Calculated properties

| Compound | Space group | System | Method | Result |
|---|---|---|---|---|
| Ca2O7Ta2 | C2/m | substitutional F on the O site, site 8j at 0.23 0.16 0.21 | r2SCAN with HSE06 band edges | photoluminescence linewidth at 300 K for recombination of a valence-band hole with the defect in charge state 0 0.75 eV |
| NiRhS4 | P2_1/c | - | r2SCAN | number of electrons in occupied 3d states per Ni atom 8.6; band center ε_3d − EF of occupied Ni states -2.95 eV; number of electrons in occupied 4d states per Rh atom 8.0; band center ε_4d − EF of occupied Rh states -3.80 eV; number of electrons in occupied 3p states per S atom 4.2; band center ε_3p − EF of occupied S states -5.67 eV |